r²SCAN gives orthorhombic Au₅PdMg₆ (Immm) a plasma energy of 7.80 eV, a r.m.s. Fermi speed of 12.2 ×10⁵ m/s, a ρ_0λ product of 10.2 ×10⁻¹⁶ Ω m², a minimum unscreened plasma frequency of 7.55 eV, a largest principal plasma frequency of 7.93 eV and an electrical resistivity times electron mean free path (ρ·λ) for transport along the best axis of 9.87 ×10⁻¹⁶ Ω m². r²SCAN gives tetragonal SnAu₅Ag₄ (P4/mmm) a plasma energy of 6.77 eV, a r.m.s. Fermi speed of 11.0 ×10⁵ m/s, a ρ_0λ product of 12.3 ×10⁻¹⁶ Ω m², a minimum unscreened plasma frequency of 6.56 eV, a largest principal plasma frequency of 7.17 eV and an electrical resistivity times electron mean free path (ρ·λ) for transport along the best axis of 11.5 ×10⁻¹⁶ Ω m². r²SCAN predicts that LaIrAl4 (Cmcm) has a plasma energy of 4.32 eV, a r.m.s. Fermi speed of 6.47 ×10⁵ m/s, a ρ_0λ product of 18.1 ×10⁻¹⁶ Ω m², a minimum unscreened plasma frequency of 2.47 eV, a largest principal plasma frequency of 5.43 eV and an electrical resistivity times electron mean free path (ρ·λ) for transport along the best axis of 11.2 ×10⁻¹⁶ Ω m². r²SCAN predicts that tetragonal Ir₆RhFe (P4/mmm) has a plasma energy of 4.70 eV, a r.m.s. Fermi speed of 3.75 ×10⁵ m/s, a ρ_0λ product of 9.44 ×10⁻¹⁶ Ω m², a minimum unscreened plasma frequency of 4.64 eV, a largest principal plasma frequency of 4.73 eV and an electrical resistivity times electron mean free path (ρ·λ) for transport along the best axis of 9.23 ×10⁻¹⁶ Ω m². r²SCAN gives orthorhombic Ni₃Sr₂ (Cmce) a plasma energy of 2.48 eV, a r.m.s. Fermi speed of 3.07 ×10⁵ m/s, a ρ_0λ product of 26.3 ×10⁻¹⁶ Ω m², a minimum unscreened plasma frequency of 1.75 eV, a largest principal plasma frequency of 3.06 eV and an electrical resistivity times electron mean free path (ρ·λ) for transport along the best axis of 18.4 ×10⁻¹⁶ Ω m². r²SCAN predicts that hexagonal Al₃Cu₂IrHf₃ (P6̄2m) has a plasma energy of 3.22 eV, a r.m.s. Fermi speed of 3.33 ×10⁵ m/s, a ρ_0λ product of 17.2 ×10⁻¹⁶ Ω m², a minimum unscreened plasma frequency of 2.70 eV, a largest principal plasma frequency of 4.06 eV and an electrical resistivity times electron mean free path (ρ·λ) for transport along the best axis of 11.8 ×10⁻¹⁶ Ω m². r²SCAN predicts that LaMg4In15 (P4/mmm) has a plasma energy of 5.86 eV, a r.m.s. Fermi speed of 8.63 ×10⁵ m/s, a ρ_0λ product of 13.2 ×10⁻¹⁶ Ω m², a minimum unscreened plasma frequency of 4.80 eV, a largest principal plasma frequency of 6.32 eV and an electrical resistivity times electron mean free path (ρ·λ) for transport along the best axis of 11.6 ×10⁻¹⁶ Ω m². r²SCAN predicts that monoclinic ZnSr₂Si (P2₁/m) has a plasma energy of 0.58 eV, a r.m.s. Fermi speed of 2.03 ×10⁵ m/s, a ρ_0λ product of 359 ×10⁻¹⁶ Ω m², a minimum unscreened plasma frequency of 0.37 eV, a largest principal plasma frequency of 0.70 eV and an electrical resistivity times electron mean free path (ρ·λ) for transport along the best axis of 262 ×10⁻¹⁶ Ω m². r²SCAN predicts that tetragonal Rh₅Hf₄Y (P4/mmm) has a plasma energy of 4.51 eV, a r.m.s. Fermi speed of 4.64 ×10⁵ m/s, a ρ_0λ product of 12.0 ×10⁻¹⁶ Ω m², a minimum unscreened plasma frequency of 1.81 eV, a largest principal plasma frequency of 5.37 eV and an electrical resistivity times electron mean free path (ρ·λ) for transport along the best axis of 8.55 ×10⁻¹⁶ Ω m². r²SCAN predicts that monoclinic Pt₂Sc₂GeSi₃ (Cm) has a plasma energy of 3.13 eV, a r.m.s. Fermi speed of 5.01 ×10⁵ m/s, a ρ_0λ product of 26.9 ×10⁻¹⁶ Ω m², a minimum unscreened plasma frequency of 3.03 eV, a largest principal plasma frequency of 3.26 eV and an electrical resistivity times electron mean free path (ρ·λ) for transport along the best axis of 25.5 ×10⁻¹⁶ Ω m². r²SCAN gives hexagonal Zn₄Cu₂Sr₃ (P6̄m2) a plasma energy of 4.89 eV, a r.m.s. Fermi speed of 5.97 ×10⁵ m/s, a ρ_0λ product of 14.2 ×10⁻¹⁶ Ω m², a minimum unscreened plasma frequency of 3.39 eV, a largest principal plasma frequency of 5.49 eV and an electrical resistivity times electron mean free path (ρ·λ) for transport along the best axis of 11.2 ×10⁻¹⁶ Ω m². r²SCAN gives tetragonal Co₄La₈Ba (I4/m) a plasma energy of 1.97 eV, a r.m.s. Fermi speed of 2.58 ×10⁵ m/s, a ρ_0λ product of 34.7 ×10⁻¹⁶ Ω m², a minimum unscreened plasma frequency of 1.63 eV, a largest principal plasma frequency of 2.53 eV and an electrical resistivity times electron mean free path (ρ·λ) for transport along the best axis of 22.0 ×10⁻¹⁶ Ω m². r²SCAN predicts that cubic AgRhCa₂ (Fm3̄m) has a plasma energy of 3.55 eV, a r.m.s. Fermi speed of 6.13 ×10⁵ m/s and a ρ_0λ product of 25.1 ×10⁻¹⁶ Ω m². r²SCAN predicts that orthorhombic Pd₆ScLi₅ (Cmmm) has a plasma energy of 5.62 eV, a r.m.s. Fermi speed of 8.82 ×10⁵ m/s, a ρ_0λ product of 14.5 ×10⁻¹⁶ Ω m², a minimum unscreened plasma frequency of 5.08 eV, a largest principal plasma frequency of 5.93 eV and an electrical resistivity times electron mean free path (ρ·λ) for transport along the best axis of 13.0 ×10⁻¹⁶ Ω m². r²SCAN gives Au3In2Ga (Cmcm) a plasma energy of 6.81 eV, a r.m.s. Fermi speed of 10.4 ×10⁵ m/s, a ρ_0λ product of 11.7 ×10⁻¹⁶ Ω m², a minimum unscreened plasma frequency of 6.43 eV, a largest principal plasma frequency of 7.06 eV and an electrical resistivity times electron mean free path (ρ·λ) for transport along the best axis of 10.6 ×10⁻¹⁶ Ω m². r²SCAN gives orthorhombic Ga₅Ir₂Sr (Immm) a plasma energy of 4.62 eV, a r.m.s. Fermi speed of 6.06 ×10⁵ m/s, a ρ_0λ product of 14.5 ×10⁻¹⁶ Ω m², a minimum unscreened plasma frequency of 4.23 eV, a largest principal plasma frequency of 5.29 eV and an electrical resistivity times electron mean free path (ρ·λ) for transport along the best axis of 11.6 ×10⁻¹⁶ Ω m². r²SCAN gives Ca3In12Ga (P4/mmm) a plasma energy of 5.57 eV, a r.m.s. Fermi speed of 8.87 ×10⁵ m/s, a ρ_0λ product of 14.8 ×10⁻¹⁶ Ω m², a minimum unscreened plasma frequency of 4.16 eV, a largest principal plasma frequency of 6.15 eV and an electrical resistivity times electron mean free path (ρ·λ) for transport along the best axis of 12.4 ×10⁻¹⁶ Ω m². r²SCAN gives cubic AgBaSi (P2₁3) a plasma energy of 1.50 eV, a r.m.s. Fermi speed of 2.57 ×10⁵ m/s and a ρ_0λ product of 60.4 ×10⁻¹⁶ Ω m². r²SCAN predicts that rhombohedral AuAgMgSr (R3m) has a plasma energy of 5.63 eV, a r.m.s. Fermi speed of 8.37 ×10⁵ m/s, a ρ_0λ product of 13.8 ×10⁻¹⁶ Ω m², a minimum unscreened plasma frequency of 3.92 eV, a largest principal plasma frequency of 6.32 eV and an electrical resistivity times electron mean free path (ρ·λ) for transport along the best axis of 11.3 ×10⁻¹⁶ Ω m². r²SCAN gives Nb12PdAl3 (Pmmm) a plasma energy of 2.83 eV, a r.m.s. Fermi speed of 2.08 ×10⁵ m/s, a ρ_0λ product of 14.0 ×10⁻¹⁶ Ω m², a minimum unscreened plasma frequency of 2.41 eV, a largest principal plasma frequency of 3.05 eV and an electrical resistivity times electron mean free path (ρ·λ) for transport along the best axis of 12.4 ×10⁻¹⁶ Ω m². r²SCAN predicts that cubic Sn (Pm3̄m) has a plasma energy of 10.51 eV, a r.m.s. Fermi speed of 14.9 ×10⁵ m/s and a ρ_0λ product of 6.95 ×10⁻¹⁶ Ω m². r²SCAN gives Ca2Pt4GaGe3 (P-4m2) a plasma energy of 4.58 eV, a r.m.s. Fermi speed of 5.53 ×10⁵ m/s, a ρ_0λ product of 13.3 ×10⁻¹⁶ Ω m², a minimum unscreened plasma frequency of 2.59 eV, a largest principal plasma frequency of 5.30 eV and an electrical resistivity times electron mean free path (ρ·λ) for transport along the best axis of 9.88 ×10⁻¹⁶ Ω m². r²SCAN gives SrLa2Mg (Immm) a plasma energy of 2.78 eV, a r.m.s. Fermi speed of 3.30 ×10⁵ m/s, a ρ_0λ product of 22.9 ×10⁻¹⁶ Ω m², a minimum unscreened plasma frequency of 2.36 eV, a largest principal plasma frequency of 3.35 eV and an electrical resistivity times electron mean free path (ρ·λ) for transport along the best axis of 17.2 ×10⁻¹⁶ Ω m². r²SCAN predicts that YbNi2Sn (Fm-3m) has a plasma energy of 3.71 eV, a r.m.s. Fermi speed of 1.96 ×10⁵ m/s and a degree of spin polarization of the current of 49 %. r²SCAN gives Ti3CrCo2 (P4/mmm) a plasma energy of 3.64 eV, a r.m.s. Fermi speed of 3.37 ×10⁵ m/s, a ρ_0λ product of 13.5 ×10⁻¹⁶ Ω m², a minimum unscreened plasma frequency of 3.12 eV, a largest principal plasma frequency of 3.87 eV and an electrical resistivity times electron mean free path (ρ·λ) for transport along the best axis of 12.0 ×10⁻¹⁶ Ω m². r²SCAN+rVV10 predicts that monoclinic AgLa₂Te₄ (P2₁/m) has a plasma energy of 3.10 eV, a r.m.s. Fermi speed of 10.4 ×10⁵ m/s, a ρ_0λ product of 57.2 ×10⁻¹⁶ Ω m², a minimum unscreened plasma frequency of 0.68 eV, a largest principal plasma frequency of 5.27 eV and an electrical resistivity times electron mean free path (ρ·λ) for transport along the best axis of 21.2 ×10⁻¹⁶ Ω m². r²SCAN gives orthorhombic Cm₂PN₄ (Pnma) a plasma energy of 1.86 eV, a r.m.s. Fermi speed of 2.30 ×10⁵ m/s, a ρ_0λ product of 34.5 ×10⁻¹⁶ Ω m², a minimum unscreened plasma frequency of 1.51 eV, a largest principal plasma frequency of 2.37 eV and an electrical resistivity times electron mean free path (ρ·λ) for transport along the best axis of 21.8 ×10⁻¹⁶ Ω m². r²SCAN predicts that rhombohedral CuPd₂Rh (R3m) has a plasma energy of 6.16 eV, a r.m.s. Fermi speed of 4.34 ×10⁵ m/s, a ρ_0λ product of 6.94 ×10⁻¹⁶ Ω m², a minimum unscreened plasma frequency of 5.42 eV, a largest principal plasma frequency of 6.50 eV and an electrical resistivity times electron mean free path (ρ·λ) for transport along the best axis of 6.07 ×10⁻¹⁶ Ω m². r²SCAN+rVV10 gives tetragonal ScYLa₂O (P4/mmm) a plasma energy of 3.69 eV, a r.m.s. Fermi speed of 4.09 ×10⁵ m/s, a ρ_0λ product of 15.6 ×10⁻¹⁶ Ω m², a minimum unscreened plasma frequency of 3.67 eV, a largest principal plasma frequency of 3.70 eV and an electrical resistivity times electron mean free path (ρ·λ) for transport along the best axis of 15.0 ×10⁻¹⁶ Ω m². r²SCAN gives rhombohedral Mo₂W₃Ta₂ (R3̄m) a plasma energy of 6.02 eV, a r.m.s. Fermi speed of 7.71 ×10⁵ m/s, a ρ_0λ product of 11.0 ×10⁻¹⁶ Ω m², a minimum unscreened plasma frequency of 5.54 eV, a largest principal plasma frequency of 6.25 eV and an electrical resistivity times electron mean free path (ρ·λ) for transport along the best axis of 10.6 ×10⁻¹⁶ Ω m². r²SCAN predicts that tetragonal ZnNb₁₄Ta (P4/mmm) has a plasma energy of 5.63 eV, a r.m.s. Fermi speed of 4.56 ×10⁵ m/s, a ρ_0λ product of 7.67 ×10⁻¹⁶ Ω m², a minimum unscreened plasma frequency of 5.62 eV, a largest principal plasma frequency of 5.67 eV and an electrical resistivity times electron mean free path (ρ·λ) for transport along the best axis of 7.57 ×10⁻¹⁶ Ω m². r²SCAN gives tetragonal Sn₂PdRhLa (P4/nmm) a plasma energy of 4.02 eV, a r.m.s. Fermi speed of 5.28 ×10⁵ m/s, a ρ_0λ product of 16.8 ×10⁻¹⁶ Ω m², a minimum unscreened plasma frequency of 2.99 eV, a largest principal plasma frequency of 4.45 eV and an electrical resistivity times electron mean free path (ρ·λ) for transport along the best axis of 13.6 ×10⁻¹⁶ Ω m².